Computed values

compound; symmetry; case; experimental value; functional; remark; result
BaCu₂O₂; I4₁/amd, tetragonal; +3% biaxial strain in the (001) plane; -; DFT-PBEsol; -; energy difference ΔE with respect to the unstrained lattice 6.060 meV per atom
MoNS; R-3m, rhombohedral; temperature: 300; -; r2SCAN+rVV10; -; "κL (avg., isotopically pure, 300 K, r2SCAN-BTE) 83.87 W/m·K; four-phonon scattering fraction for heat-carrying modes at room temperature from the Boltzmann transport equation with r2SCAN 1.1 %; phonon mean free path at 50% cumulative lattice thermal conductivity at room temperature (BTE, r2SCAN) 164.2 nm"
Ca₅PoSe₄; I4/m, tetragonal; -; -; r2SCAN+rVV10; -; "electric field gradient (EFG) Vzz at polonium nuclei -6.75 ×10²¹ V/m²; asymmetry parameter of the electric field gradient at Po 0.00; electric field gradient (EFG) Vzz at selenium nuclei -1.73 ×10²¹ V/m²; asymmetry parameter of the electric field gradient at Se 0.10"
Sc₃NiSi₃(20-1) surface; C2/m, monoclinic; outermost layer Sc, subsurface ScSi; -; DFT-r2SCAN; -; azimuthally averaged tensile surface stress 0.6 N/m
PdAu₂Al₂; Cmc2₁, orthorhombic; -; -; DFT-r2SCAN; -; "electric field gradient (EFG) Vzz at palladium nuclei -1.27 ×10²¹ V/m²; asymmetry parameter of the electric field gradient at Pd 0.55; magnitude of e²qQ/h at the Pd site 20.3 MHz; highest nuclear quadrupole resonance frequency of palladium 5.77 MHz"
MoTi₃C₄; I4/mmm, tetragonal; -; -; PET-MAD-S 1.6 (machine-learned potential); -; "C44 131.1 GPa; polycrystalline Poisson's ratio ν (Hill average) 0.240; polycrystalline longitudinal elastic wave velocity vl 9.016 km s⁻¹; transverse acoustic velocity vT in polycrystalline form 5.272 km s⁻¹; elastic-constant Debye temperature TD 803.2 K"
Ba₄PtTi₂O₁₀; Cmce, orthorhombic; H interstitial; -; DFT-HSE06; further charges may be stable; "transition level (-/+) above Ev 2.79 eV; transition level (-/+) below Ec 0.92 eV"
trigonal La₂O₂S (0001) grown on cubic Y₂O₃ (110); -; -; -; r2SCAN+rVV10; -; "work of separation W_sep 1.22 J/m²; shortest interatomic distance across the interface 2.19 angstrom; interfacial dipole 0.60 eV"
Sr₃ZnV₁₂O₃₂; Cm, monoclinic; -; -; r2SCAN+U; -; "ρ_calc 3.69 g/cm³; energy relative to competing phases 28 meV per atom"
rock-salt HoAs; -; -; formation enthalpy -72 kcal/mol (298 K); DFT-r2SCAN; -; formation energy per atom -1.81 eV atom⁻¹
La2Ir2Ga3; C2/m; -; -; DFT-r2SCAN; -; single-crystal elastic constant C46 1.9 GPa
TiTaMnFe; P4mm, tetragonal; -; -; DFT-r2SCAN; -; density of electronic states at εF 0.28 per eV per atom